Simulation summary

Hg$_{5}$I$_{2}$ (C2/m) by r2SCAN+rVV10 -> elastic tensor component C$_{46}$ 0.4 GPa
rutile tin dioxide, Co interstitial, growth conditions giving the lowest defect formation energy by r2SCAN with HSE06 band edges (remark: further charges may be stable) -> formation energy at the VBM for charge state +4 -4.37 eV, formation energy at the VBM for charge state +3 -4.56 eV, formation energy at the VBM for charge state +2 -2.95 eV
BaP10 (Cmc21), P vacancy, site 4a at 0 0.45 0.94 by HSE (remark: further charges may be stable) -> (+/-) level relative to the valence band maximum 1.26 eV, (+/-) level's depth below the conduction band minimum 0.69 eV
Y$_{2}$GeO$_{5}$ (10$\bar{1}$) (C2/c) covered by SrTe (100) (Fm$\bar{3}$m) by r2SCAN+rVV10 -> work of separation (WoS) 1.09 J/m2, minimum atom–atom distance between film and substrate 2.42 Å, potential step due to the interface dipole -0.34 eV
MgAu$_{3}$ (Cmcm) by r²SCAN -> distance between nearest gold atoms 2.85 Å, Mg–Au nearest-neighbor distance 2.86 Å
layered perovskite NaYTiO$_{4}$ (Pbcm), hole-type charge carriers by r2SCAN with spin–orbit coupling -> thermoelectric power at 900 K and a carrier density of 1e+18 cm⁻³ 836 μV K⁻¹, thermoelectric power at 900 K and a carrier density of 1e+19 cm⁻³ 638 μV K⁻¹, thermoelectric power at 900 K and a carrier density of 1e+20 cm⁻³ 442 μV K⁻¹, thermoelectric power at 900 K and a carrier density of 1e+21 cm⁻³ 259 μV K⁻¹
RaPt2O6 (P-31m) by HSE -> maximum absolute local magnetic moment on Pt (atomic-sphere integration) 0.31 μ_B, maximum absolute local magnetic moment on O (atomic-sphere integration) 0.18 μ_B
C6H9F6NdO9 (P-1) by r2SCAN+rVV10 -> electron DOS mass m$_{de}$ 3.3 m0, effective density of states at the conduction band edge at 300 K 1.5e+20 per cm³, ΔE to next CB 0.23 eV, hole effective mass 23 m0, valence band DOS mass 13 m0, valence band effective density of states N$_{v}$ at 300 K 1.2e+21 per cm³